## lanthanum yttrium indium selenide (LaYIn₂Se₄) [P2/m]
r²SCAN+rVV10 results
rms displacement at 298 K (In, a): 0.171 Å
rms displacement at 298 K (In, b): 0.166 Å
rms displacement at 298 K (In, c): 0.203 Å
rms displacement at 298 K (Se, a): 0.109 Å
rms displacement at 298 K (Se, b): 0.104 Å
rms displacement at 298 K (Se, c): 0.113 Å

## K₂CdCr₂O₈·2H₂O [P-1], electrons in the conduction band
HSE06 + spin-orbit coupling results
Seebeck coefficient at 300 K (doping 1e+18 per cm³): -696 μV/K
Seebeck coefficient at 300 K (doping 1e+19 per cm³): -497 μV/K
Seebeck coefficient at 300 K (doping 1e+20 per cm³): -301 μV/K
Seebeck coefficient at 300 K (doping 1e+21 per cm³): -117 μV/K